{"formula": "NaH", "sg": "P6_3/mmc", "xc": "optB88-vdW", "volume of the conventional unit cell (4 atoms) [Å³]": 54.02}
{"formula": "TbCsS2", "sg": "P6_3/mmc", "xc": "PBEsol", "volume of the conventional unit cell [Å³]": 224.9, "number of formula units Z": 2}
{"formula": "TiSi2N4", "sg": "I-42d", "xc": "LDA", "volume of the unit cell [Å³]": 287.2, "number of atoms in the cell": 28}
{"formula": "PbLaNaSeTe2", "sg": "Cmcm", "xc": "PET-OMAD-S (machine-learned potential)", "cell volume V [Å³]": 721.3, "number of formula units Z": 4}
{"formula": "Tl2TeO6", "sg": "P212121", "xc": "r2SCAN+rVV10", "volume of the unit cell (Z = 4) [Å³]": 481.0, "volume per atom [Å³]": 13.36}
{"formula": "FeAgCo4", "sg": "Pmm2", "xc": "MACE-MPA-0 (machine-learned potential)", "volume of the unit cell [Å³]": 74.63, "number of atoms in the cell": 6, "volume per atom [Å³]": 12.44}
{"formula": "CaNiGa2", "sg": "Cmcm", "xc": "r²SCAN", "cell volume V (Z = 4) [Å³]": 287.4, "volume per atom [Å³]": 17.96}
{"formula": "YLaMgO4", "sg": "I4mm", "xc": "MACE-MPA-0 (machine-learned potential)", "unit-cell volume [Å³]": 183.5, "number of formula units Z": 2}
{"formula": "beta-Ge3N4", "xc": "PET-OMat-S+D3(BJ) (machine-learned potential)", "unit cell volume [Å³]": 174.9, "number of formula units Z": 2}
{"formula": "Pt4Nb3Ta5", "sg": "I4mm", "xc": "mBEEF", "unit cell volume [Å³]": 397.9, "number of formula units Z": 2, "volume per atom [Å³]": 16.58}
{"formula": "TlC7F", "sg": "P3", "xc": "r2SCAN+rVV10", "unit cell volume (Z = 6) [Å³]": 631.8}
{"formula": "PtKCs", "sg": "P6_3/mmc", "xc": "r2SCAN+rVV10", "volume of the conventional unit cell [Å³]": 193.6, "number of atoms in the cell": 6}